| Crystal | Space group | Theory | Remark | ΔE_mix vs. Fm3̄m SrTe and Fm3̄m PbTe [meV atom⁻¹] |
|---|---|---|---|---|
| SrPbTe₂ | P4/mmm, no. 123 | DFT (PBEsol) | doubtful: the cell and its end members may not have kept one structure | 16.18 |